Computed values

LuFePt in Imma was studied in DFT (PBE), where its conventional cell volume equals 204.6 Å³, its number of formula units Z equals 4 and its volume per atom equals 17.05 Å³.
Within optPBE-vdW, AuAgBi4 in P4/mmm is found to have a conventional cell volume (Z = 1) of 180.2 Å³.
Within DFT (r2SCAN), RbPb2Cl5 in P21/c is found to have a conventional cell volume (Z = 4) of 917.4 Å³ and a volume per atom of 28.67 Å³.
In4Se3S in P3m1 was studied in PET-MAD-S 1.6+D3(BJ) (machine-learned potential), where its conventional cell volume equals 227.8 Å³ and its number of formula units Z equals 1.
CsNaO2 in C2/c was studied in DFT (r2SCAN), where its conventional cell volume equals 328.3 Å³ and its number of formula units Z equals 4.
Li3NbO4 in I-42m was studied in DFT (r2SCAN), where its conventional cell volume equals 180.7 Å³ and its number of atoms in the cell equals 16.
Within DFT (PBE), YGaN2 in P-4m2 is found to have a conventional cell volume (Z = 1) of 59.81 Å³ and a volume per atom of 14.95 Å³.
Within DFT (r2SCAN), La6In2C in Fm-3m is found to have a conventional cell volume of 1107 Å³, a number of atoms in the cell of 36 and a volume per atom of 30.76 Å³.